Task: estimate the r²SCAN+rVV10 result for monoclinic N1 Sb1 Sr2 Zn1 (P21/m, no. 11).
Answer: hole mass (along b) 0.095 m_e, hole mass (at 5° from c) 0.88 m_e and hole mass (at 5° from the normal to the bc plane) 1.5 m_e

Task: estimate the r2SCAN meta-GGA result for orthorhombic Mg1 S4 Sc1 V1 (Imma, no. 74).
Answer: hole mass (along a) 9.8 m_e, hole mass (along c) 15 m_e and hole mass (along b) 18 m_e